Calculated properties

According to r2SCAN, triclinic LaAu$_{3}$Sb$_{2}$ (P$\bar{1}$, triclinic) has an energy above the ground-state hull of 84 meV/atom, a cohesion energy of 3.74 eV atom⁻¹, an electronic density of states at the Fermi level N(E$_{F}$) of 0.15 per eV per atom, a Sommerfeld parameter γ from the bare DOS at E$_{F}$ of 2.16 mJ/(mol K²), a crystal density of 11.36 g/cm^3 and a ΔE$_{f}$ with SOC of -0.527 eV atom⁻¹. At the PBEsol+DMFT level, orthorhombic Co$_{6}$CuAg (Pmm2, orthorhombic) shows an electronic heat capacity coefficient of 289.60 mJ/(mol K²).